orthorhombic SrB2O4 (#66)
functional: SevenNet-l3i5 (machine-learned potential)
cell volume: 310.3 Å³
number of formula units Z: 4

tetragonal CaPd2Zn2 (#139)
functional: DFT (r2SCAN)
cell volume (Z = 2): 186.9 Å³
volume per atom: 18.69 Å³

tetragonal NaAlSe2 (#122)
functional: hybrid DFT (HSE06)
cell volume V: 421.9 Å³
number of formula units Z: 4

MgGa2HfO6 (R3)
functional: DFT (r2SCAN)
volume of the unit cell (hexagonal axes, 30 atoms): 314.2 Å³
volume per atom: 10.47 Å³